Simulation summary

compound; space group; system; method; remark; result; experiment
CoNiSn2; P2/m; -; DFT (r2SCAN); -; "log moment slope with log volume 5.24; hydrostatic bulk modulus 115 GPa"; -
Zr-Co-Au compound Zr8Co3Au; C222; -; DFT (r2SCAN); -; volume 19.2 Å³ per atom; -
rubidium cadmium nickel chloride RbCdNiCl6; C2; -; r2SCAN+U+rVV10 shifted to the HSE06 gap; -; "computed onset above band gap 0.00 eV; onset of direct absorption at 10 per μm 1.72 eV; direct absorption at 589 nm 14 per μm; efficiency of an ideal solar cell 0.5 μm thick by direct absorption 30.5 %"; -
CaF2(111)–Pt(001) interface; -; -; r2SCAN+rVV10; this method failed a lab check: a work of adhesion's change between two substrates; "work of separation 0.520 J/m²; work of adhesion (at most twice the metal's surface energy) 0.522 J/m²; contact angle 142 degrees"; -
lanthanum nickel rhodium silicide La3Ni2Rh2Si4; Immm; -; DFT (r2SCAN); -; "interband ε2 (3 eV) 12; interband ε2 (5 eV) 8.3"; -
MgF2(110) grown on PtO2(110); -; -; r2SCAN+rVV10; -; "work of separation 2.09 J/m²; shortest distance across 2.00 Å; interface dipole -0.70 eV"; -
NaKInGaF6; F-43m; +1.5% shear strain between [001] and [110]; DFT (PBEsol); -; lowest optical phonon at the zone centre (negative if imaginary) -27.15 cm⁻¹; -
thallium lead plutonium bromide TlPbPuBr6; P-31c; -; hybrid DFT (HSE06); -; computed least direct gap 3.18 eV; -
bismuth tungsten oxide Bi14WO24; I4/m; -; DFT (r2SCAN); -; "field gradient Vzz (W) 123 ×10²¹ V/m²; field gradient's asymmetry (W) 0.10"; -
hexagonal GST147(0001) surface; P-3m1; outermost layer Te, subsurface Sb, Te and Sb, from the bulk band edges; r2SCAN+rVV10; -; surface electron affinity 4.29 eV; -
strontium thorium phosphide SrThP2; R-3m; -; hybrid DFT (HSE06); -; computed band gap 0.89 eV; -
Ti6C5F; C2/m; -; DFT (r2SCAN); -; resistivity times mean free path along worst axis 16.6 ×10⁻¹⁶ Ω m²; -
Co5CuAl4; P4/mmm; at 5 GPa; r2SCAN+rVV10; -; net magnetic moment 0.15 μB per atom; -
T-yttrium orthotantalate; -; -; DFT (r2SCAN); -; "electron mass (in the ab plane) 1.8 m_e; electron mass (along c) 26 m_e"; -
barium gallium antimonide Ba3GaSb3; Pnma; (100) facet, outermost layer 3 Ba (out of Ba3Sb3), subsurface 3 Sb (out of Ba3Sb3), 2 Ga, Ba3Sb3, Ba3Sb3, 2 Ga, Ba3Sb3, Ba3Sb3 and 2 Ga, from the bulk band edges; r2SCAN+rVV10; -; surface ionization energy 3.14 eV; -
paraelectric thiourea (thiocarbamide); -; -; HSE06+BSE; -; "binding energy of the lowest direct exciton 1.483 eV; energy of the lowest bright exciton 3.746 eV; refractive index at 589 nm with excitons 1.978"; -
radium gold indium oxide Ra2AuInO4; P4/mmm; -; DFT (r2SCAN); -; "hole mass (in the ab plane) 2.1 m_e; hole mass (along c) 15 m_e"; -
Er-Sc-Zr-Ru compound ErScZr2Ru4; P4/mmm; double counting: fixed, kelvin: 600; r2SCAN+DMFT at 600 K with a fixed double counting, paramagnetic; "4f levels left out; 4f moments left out"; "paramagnet's gap by DMFT 0.0 eV; mass enhancement by DMFT 1.05; paramagnet's largest lasting local moment along one axis by DMFT 0.00 μB"; -
rock-salt yttrium monosulphide; Fm-3m; -; hybrid DFT (HSE06); -; Debye temperature 379 K; Debye temperature = 358 K (single crystal, calorimetric, low-temperature specific heat)
potassium silver oxide KAgO; I4/mmm; Cd substitutional on Ag; r2SCAN with HSE06 band edges; -; "zero phonon line (hole capture at charge 0) 2.00 eV; relaxation energy (hole capture at charge 0) 0.54 eV; mean phonon energy (hole capture at charge 0) 38 meV; lower bound on the Huang Rhys factor (hole capture at charge 0) 14.0; classical barrier to nonradiative capture (hole capture at charge 0) 1.00 eV; emission peak if radiative (hole capture at charge 0) 1.46 eV"; -
AlTeBr; P21/c; -; r2SCAN+rVV10 shifted to the HSE06 gap; -; "refractive index at long wavelengths 2.23; electronic permittivity 4.96; refractive index at 589 nm 2.34; birefringence at long wavelengths 0.136; birefringence at 589 nm 0.179; Abbe number 15"; -
cesium rubidium magnesium bromide CsRb2MgBr5; Immm; -1.5% equibiaxial strain in (100); r2SCAN+D3(BJ); -; "lowest optical phonon at the zone centre (negative if imaginary) 38.78 cm⁻¹; mean electronic relative permittivity 2.725; long-wavelength refractive index (mean over directions) 1.651"; -
NaZn(CO3)(OH); Pc; -; DFT (r2SCAN); -; "hole mass (along c) 1.4 m_e; hole mass (along b) 3.7 m_e; hole mass (normal to the bc plane) 28 m_e"; -
Sr3BeN2O; P4/mmm; (110) surface, 7.9 Å film; hybrid DFT (HSE06); -; surface energy 0.57 J/m²; -